Calculated properties

Q: What does HSE06 give for Mo2N in I41/amd?
A: The unit cell volume (Z = 4) is 140.4 Å³.

Task: estimate the r2SCAN result for RbLiCdF6 in P312.
Answer: unit cell volume (9 atoms) 151.9 Å³

Q: What does PBE give for B2NSb in P3m1?
A: The unit cell volume is 48.69 Å³, the number of atoms in the cell is 4 and the volume per atom is 12.17 Å³.

Task: estimate the r2SCAN+rVV10 result for Ca2P in R-3m.
Answer: unit cell volume (hexagonal axes, 9 atoms) 311.6 Å³

Q: What does PET-OMat-S (machine-learned potential) give for Mn2C in I4/mcm?
A: The unit cell volume is 102.8 Å³ and the number of atoms in the cell is 12.

Task: estimate the PBEsol result for MnVF6 in R-3.
Answer: unit cell volume (hexagonal axes, Z = 3) 307.7 Å³ and volume per atom 12.82 Å³

Task: estimate the rVV10 result for 1T-HfS2 in P-3m1.
Answer: unit cell volume 68.15 Å³ and number of atoms in the cell 3

Task: estimate the r2SCAN result for SrMgNiH4 in P213.
Answer: unit cell volume 324.8 Å³ and number of formula units Z 4

Q: What does r2SCAN give for Ba4Pd2TeS in Imma?
A: The unit cell volume is 1186 Å³ and the number of formula units Z is 4.

Q: What does r2SCAN give for AcHf2NbN4 in R-3m?
A: The unit cell volume (hexagonal axes) is 314.6 Å³ and the number of formula units Z is 3.

Q: What does r2SCAN+rVV10 give for Hf2O3Se in P-1?
A: The unit cell volume (Z = 8) is 726.7 Å³ and the volume per atom is 15.14 Å³.

Task: estimate the r2SCAN result for MgF2 in I4_1/amd.
Answer: unit cell volume (Z = 4) 143.6 Å³